GGA-PBEsol predicts that TaNb2CN2 [P3m1] has a lowest optical phonon at the zone centre (negative if imaginary) of 135.7 cm⁻¹, a resistivity from phonons at 300 K (in the basal plane) of 14.15 μΩ cm, a resistivity from phonons at 300 K (along c) of 61.85 μΩ cm, an electron-phonon coupling constant λ of 0.268 and an electrons' mean free path at 300 K of 7.911 nm.
PET-OMat-S+D3(BJ) (machine-learned potential) gives rhombohedral Ba₂PI [No. 166] a lowest optical phonon at the zone centre (negative if imaginary) of 57.25 cm⁻¹.
GGA-PBEsol predicts that α-cristobalite silicon dioxide [No. 92] has a lowest optical phonon at the zone centre (negative if imaginary) of 44.04 cm⁻¹.
PET-MAD-S 1.6 (machine-learned potential) gives In2AlP2Sb [I-4m2] a lowest optical phonon at the zone centre (negative if imaginary) of 47.42 cm⁻¹.
GGA-PBE gives monoclinic NiCu₂Al [No. 10] a lowest optical phonon at the zone centre (negative if imaginary) of 91.67 cm⁻¹.
PET-OMat-S+D3(BJ) (machine-learned potential) predicts that tetragonal HgZn₂SeTe₂ [No. 119] has a lowest optical phonon at the zone centre (negative if imaginary) of 24.27 cm⁻¹, a mean lattice thermal conductivity at 300 K of 1.347 W/(m K), a lattice thermal conductivity across the c axis at 300 K of 1.622 W/(m K) and a mean lattice thermal conductivity at 300 K with a single isotope of each element of 1.361 W/(m K).
GGA-PBEsol predicts that hcp yttrium [No. 194] has a lowest optical phonon at the zone centre (negative if imaginary) of 89.80 cm⁻¹, a resistivity from phonons at 300 K (along c) of 32.59 μΩ cm, an electron-phonon coupling constant λ of 0.669 and an electrons' mean free path at 300 K of 2.167 nm. Experiment gives it a resistivity of 34.6 μΩ cm (hcp, along c, 300 K) and an electron–phonon coupling constant of 0.3 (α).
r²SCAN gives cubic ZrW₃N₄ [No. 221] a lowest optical phonon at the zone centre (negative if imaginary) of -382.2 cm⁻¹.
GGA-PBEsol gives Hf2N2S [P-3m1] (at 12 GPa) a lowest optical phonon at the zone centre (negative if imaginary) of 127.2 cm⁻¹ and a lattice thermal conductivity along the c axis at 300 K of 16.69 W/(m K).
PET-OMAD-S (machine-learned potential) predicts that hexagonal close-packed titanium has a lowest optical phonon at the zone centre (negative if imaginary) of 135.9 cm⁻¹.
PET-OMat-S (machine-learned potential) predicts that tetragonal Hf₂CuAl [No. 123] has a lowest optical phonon at the zone centre (negative if imaginary) of 85.43 cm⁻¹.
r²SCAN gives NiCuRu [P3m1] a lowest optical phonon at the zone centre (negative if imaginary) of 111.2 cm⁻¹.
GGA-PBEsol predicts that KNa2Sb [Fm-3m] has a lowest optical phonon at the zone centre (negative if imaginary) of 91.46 cm⁻¹, a mean lattice thermal conductivity at 300 K of 1.156 W/(m K) and a mean lattice thermal conductivity at 300 K with a single isotope of each element of 1.157 W/(m K).
r²SCAN gives Ta2RuAg [I4/mmm] a lowest optical phonon at the zone centre (negative if imaginary) of 119.3 cm⁻¹.
GGA-PBE gives cubic ReO3 [Pm-3m] (at 20 GPa) a lowest optical phonon at the zone centre (negative if imaginary) of 373.0 cm⁻¹.
GGA-PBE predicts that SrSi2 [P-3m1] has a lowest optical phonon at the zone centre (negative if imaginary) of 146.5 cm⁻¹.